DFT results

Within r²SCAN+D3(BJ)-ATM, Sr2In3GaO8 (R-3m) is found to have a conventional cell volume (hexagonal axes) of 602.9 Å³ and a number of atoms in the cell of 42. Within DFT (PBEsol), wurtzite AlAs (P63mc) is found to have a cell volume (4 atoms) of 91.58 Å³ and a volume per atom of 22.90 Å³. CsNaAg2Se2 (P-3m1) was studied in DFT (PBEsol), where its cell volume V (6 atoms) equals 155.5 Å³. Na2SiTeO6 (R3) was studied in vdW-DF3-opt1, where its unit cell volume (hexagonal axes, Z = 3) equals 345.3 Å³ and its volume per atom equals 11.51 Å³. Within optB88-vdW, Ag2PdO2 (Immm) is found to have a conventional cell volume (Z = 2) of 140.5 Å³. Within r²SCAN+rVV10, L12 PdCu3 is found to have a unit cell volume of 48.88 Å³ and a number of atoms in the cell of 4. Within SevenNet-l3i5 (machine-learned potential), MgZn5S4Te2 (R3) is found to have a volume of the unit cell (hexagonal axes) of 859.2 Å³, a number of atoms in the cell of 36 and a volume per atom of 23.87 Å³. Within r²SCAN+SOC, Zr3Hf3Ge2Si (P-62m) is found to have a volume of the unit cell (Z = 1) of 176.7 Å³.